Computed values

compound & symmetry & theory & result \\
\hline
stannite SnCdCu$_2$S$_4$ & I$\bar{4}$2m & LDA+U & cell volume V 323.9 Å³; number of atoms in the cell 16 \\
hexagonal Ir$_5$La & P6/mmm & DFT-PBEsol & cell volume V (Z = 1) 104.9 Å³; volume per atom 17.48 Å³ \\
cubic NbAlBa$_2$O$_6$ & Fm$\bar{3}$m & SevenNet-0 (machine-learned potential) & cell volume V (40 atoms) 527.0 Å³; volume per atom 13.17 Å³ \\
orthorhombic W$_4$Nb & Fmmm & MACE-MPA-0 (machine-learned potential) & cell volume V (20 atoms) 328.5 Å³; volume per atom 16.42 Å³ \\
tetragonal Bi$_2$MgCa & P4/nmm & r2SCAN+rVV10 & cell volume V 235.2 Å³; number of atoms in the cell 8; volume per atom 29.40 Å³ \\
rhombohedral Sn$_2$AgSb & R$\bar{3}$m & DFT-PBEsol & cell volume V (hexagonal axes) 304.6 Å³; number of atoms in the cell 12 \\
tetragonal Sn$_2$KBr$_5$ & I4/mcm & DFT-PBEsol & cell volume V (32 atoms) 984.5 Å³ \\
orthorhombic Al$_3$Mg & Fmmm & TM & cell volume V (Z = 4) 272.6 Å³ \\
orthorhombic Y$_3$GeTe$_2$ & Immm & r2SCAN+rVV10 & cell volume V 335.5 Å³; number of atoms in the cell 12 \\
monoclinic PuPaRb$_2$Se$_4$ & P2/m & r2SCAN+rVV10 & cell volume V (8 atoms) 252.2 Å³; volume per atom 31.53 Å³ \\
RhAgAuZn3 & I4/mmm & r2SCAN+SOC & cell volume V 354.0 Å³; number of formula units Z 4; volume per atom 14.75 Å³ \\
trigonal Pd$_2$Ni & P$\bar{3}$m1 & DFT-r2SCAN & cell volume V 41.49 Å³; number of atoms in the cell 3 \\
PbAu2S2 & I41/amd & optB86b-vdW & cell volume V 473.8 Å³; number of atoms in the cell 20; volume per atom 23.69 Å³ \\
trigonal Cs$_3$Cl$_2$Br & P$\bar{3}$m1 & DFT-PBE & cell volume V 234.2 Å³; number of atoms in the cell 6 \\
Ca2NbO4 & I4/mmm & MACE-MPA-0 (machine-learned potential) & cell volume V 195.6 Å³; number of atoms in the cell 14; volume per atom 13.97 Å³ \\
B3 AgF & - & DFT-r2SCAN & cell volume V 153.0 Å³; number of atoms in the cell 8 \\
tetragonal ZnCu$_5$Mg$_4$ & P4/mmm & DFT-PBEsol & cell volume V 144.5 Å³; number of formula units Z 1; volume per atom 14.45 Å³ \\
trigonal ZnBaO$_2$ & P3$_1$21 & DFT-r2SCAN & cell volume V (12 atoms) 201.5 Å³ \\
Co2N & Pnnm & DFT-PBEsol & cell volume V 52.87 Å³; number of atoms in the cell 6 \\
AgBiO3 & R-3 & DFT-r2SCAN & cell volume V (hexagonal axes, 30 atoms) 441.6 Å³; volume per atom 14.72 Å³ \\
K3MgTiBr9 & P63 & DFT-r2SCAN & cell volume V 893.2 Å³; number of formula units Z 2 \\
monoclinic Fe$_2$KCsS$_4$ & P2/c & DFT-r2SCAN & cell volume V 440.5 Å³; number of formula units Z 2 \\
Ta2Ru2IrCo3 & C2/m & HISS+SOC & cell volume V (Z = 2) 212.8 Å³ \\
La2MnTiO6 & P4/mmm & CHGNet 0.3.0 (machine-learned potential) & cell volume V 125.9 Å³; number of formula units Z 1 \\